First-principles data

orthorhombic VCl$_2$I in Cmcm, No. 63 by HSE06 hybrid DFT => net magnetic moment μ 0.50 μ_B/atom
Hf2Ti2N3 in C2/m by r2SCAN+rVV10 => net magnetic moment μ 0.00 μ_B/atom
rhombohedral Ni$_3$Pt$_2$Pd$_3$ in R3m, No. 160, at 12 GPa by r2SCAN meta-GGA => net magnetic moment μ 0.52 μ_B/atom
KTlTcCl6 in P-31c by r2SCAN+rVV10 => net magnetic moment μ 0.00 μ_B/atom
monoclinic V$_2$NiMnO$_7$ in C2, No. 5, -3% strain applied along the [001] axis by HSE06 hybrid DFT (remark: not the ground state; doubtful: it relaxed to a cell whose proportions differ from the given one's by over 8%) => net magnetic moment μ 0.64 μ_B/atom
Ta2Fe3Co in R-3m by r2SCAN meta-GGA => net magnetic moment μ 0.00 μ_B/atom
BaWN3 in P21/c by HSE06 hybrid DFT => net magnetic moment μ 0.00 μ_B/atom
GdZr2F11 in Ibam by r2SCAN meta-GGA => net magnetic moment μ 0.50 μ_B/atom
triclinic CuAl$_2$O$_4$ (copper(II) aluminate) in P1, No. 1 by r2SCAN+U => net magnetic moment μ 0.00 μ_B/atom
orthorhombic CuSiB$_6$ in Cmce, No. 64 by HSE06 hybrid DFT => net magnetic moment μ 0.00 μ_B/atom
orthorhombic InSc$_2$N in Cmcm, No. 63 by r2SCAN meta-GGA (remark: the magnetic order is undecided) => net magnetic moment μ 0.14 μ_B/atom
rhombohedral Ta (elemental tantalum) in R$\bar{3}$m, No. 166 by r2SCAN meta-GGA => net magnetic moment μ 0.00 μ_B/atom
hexagonal SmPO$_4$ (samarium(III) phosphate) in P6$_2$22, No. 180 by r2SCAN+rVV10 (remark: 4f moments left out) => net magnetic moment μ 0.00 μ_B/atom
Li3Cu4CrO8 in C2/m by r2SCAN+U => net magnetic moment μ 0.00 μ_B/atom
Cs2ReCl5F in I4mm by r2SCAN+rVV10 => net magnetic moment μ 0.00 μ_B/atom
L12 trinickel silicide by PBE0 => net magnetic moment μ 0.00 μ_B/atom
wurtsalt ZrZnN$_2$ by r2SCAN meta-GGA => net magnetic moment μ 0.00 μ_B/atom
HfTi2N4 in P-1 by r2SCAN meta-GGA => net magnetic moment μ 0.00 μ_B/atom
tetragonal RuGaSr$_2$O$_6$ in I4/m, No. 87 by r2SCAN meta-GGA => net magnetic moment μ 0.00 μ_B/atom
monoclinic PuLiRbBr$_5$ in C2/c, No. 15 by r2SCAN+rVV10 => net magnetic moment μ 0.62 μ_B/atom
cubic Cu$_6$TlO$_8$Cl in Fm$\bar{3}$m, No. 225 by r2SCAN meta-GGA => net magnetic moment μ 0.12 μ_B/atom
6R-tantalum(IV) selenide by r2SCAN+rVV10 => net magnetic moment μ 0.12 μ_B/atom
Ru2Pd3Sb5 in P21/m by r2SCAN+rVV10 => net magnetic moment μ 0.00 μ_B/atom
rhombohedral Fe$_4$Mn$_3$ in R3m, No. 160, (11$\bar{2}$0) surface, film thickness 4.9 Å by DFT (PBEsol) (remark: not the ground state; doubtful) => net magnetic moment μ 1.39 μ_B/atom